Computed values

1. SrCoSn3 (I4mm): DFT (r2SCAN) Re ε_r at 633 nm wavelength -5.8, imaginary part of the dielectric function at 633 nm 22